Calculated properties

Compound	Symmetry	Case	Method	Remark	Theoretical band-gap energy [eV]	expt.
CaCo3As2	C2/m	-	DFT-r2SCAN	-	0.00	-
Zr3MnO	Pm-3m, no. 221	-	revTPSS	-	0.00	-
PdF2-type NiF2	-	moments aligned ↑↑↓↓	GW (G₀W₀@r2SCAN)	doubtful: the step to a band edge, which was taken from another method's bands, may not hold here	6.49	NiF2 (P42/mnm): band gap = 9.0 eV
TaWSSe3	P-3m1, no. 164	-	r2SCAN+D3(BJ)	-	0.00	-
Sr6NiRu2O12	C2/m, no. 12	-	DFT-HSE06	-	2.22	-
ZrNF	P21/c, no. 14	-	DFT-HSE06	-	3.30	-
Ra2SrS3	Immm	-	DFT-PBEsol	-	2.14	-
SrCuF6	R-3m	-	PBEsol+DMFT	-	0.00	-
YH2Br	P-3m1	-	DFT-HSE06	-	2.37	-
Mg2MnPN4	Fmm2	-	WC	doubtful: the gap is so narrow that the bands may be crossed or inverted	0.04	-
C34H44	P-1, no. 2	external pressure of 4.5 GPa	HISS	-	1.97	-
Y4NiMn3O12	P-1, no. 2	-	DFT-HSE06	-	1.66	-
V2NiGa	F-43m, no. 216	-	DFT-r2SCAN	-	0.00	-
KReO4	I41/a, no. 88	-	DFT-r2SCAN	-	4.59	-
double perovskite Ba2LuTaO6	-	-	DFT-r2SCAN	-	3.97	-
GaGeAs	R-3m, no. 166	using the GaGeSb cell parameters	optPBE-vdW	-	0.00	-